Calculated properties

At the mBEEF level, a neutral Se vacancy in ZrPtSe2Te2 (P-3m1) (24-atom cell, from the pure elements) (remark: doubtful: it includes the strain energy of another functional's geometry) shows a formation energy of 3.12 eV.
At the r2SCAN+rVV10 level, the neutral Te vacancy in K2CdTe2 (Ibam, no. 72) (Te-rich conditions) shows a formation energy of 2.61 eV.
At the r2SCAN+rVV10+SOC level, the neutral Y vacancy in YRh3P (I4mm, no. 107) (25-atom supercell, referenced to the pure elements) (remark: doubtful: it includes the strain energy of another functional's geometry) shows a formation energy of 5.69 eV.
At the DFT-r2SCAN level, the neutral Cu vacancy in Cu2ZnIn2S5 (Cm, no. 8) (Wyckoff 2a, (x, y, z) = (0.2, 0, 0.2), Cu-rich chemical potentials) shows a formation energy of 0.32 eV.